Calculated properties

## tetragonal KEuFe4As4 (space group P4/mmm)
r2SCAN meta-GGA results
crystal density: 5.85 g/cc
cohesive energy (E_coh): 3.82 eV/atom
total density of states (TDOS) at E_F: 0.72 per eV per atom

## cubic cobalt orthosilicate (space group Fd-3m)
r2SCAN meta-GGA results
crystal density: 5.18 g/cc
cohesive energy (E_coh): 5.53 eV/atom
experimental value: density 5.17 g/cm³ (spinel)

## hexagonal Pb3TaS2 (space group P-6m2)
r²SCAN+rVV10 results
crystal density: 9.83 g/cc
decomposition energy ΔE_d (compound minus competing phases): 41 meV/atom
cohesive energy (E_coh): 4.61 eV/atom
total density of states (TDOS) at E_F: 0.44 per eV per atom

## cubic RbCuNiF6 (space group F-43m)
r2SCAN meta-GGA results
crystal density: 4.49 g/cc
cohesive energy (E_coh): 3.81 eV/atom

## monoclinic Sc2AlO3(BO3) (space group C2/m)
r2SCAN meta-GGA results
crystal density: 3.41 g/cc
decomposition energy ΔE_d (compound minus competing phases): 30 meV/atom
cohesive energy (E_coh): 6.89 eV/atom

## Fe3Al2Ge3 (space group P-1)
DFT-LDA results
crystal density: 7.24 g/cc
total density of states (TDOS) at E_F: 0.05 per eV per atom

## tetragonal RbMgBi (space group P4/nmm)
DFT (PBE) results
crystal density: 4.77 g/cc
cohesive energy (E_coh): 2.08 eV/atom

## orthorhombic Cu2PtCl6 (space group Pnnm)
r²SCAN+rVV10 results
crystal density: 4.40 g/cc
cohesive energy (E_coh): 3.16 eV/atom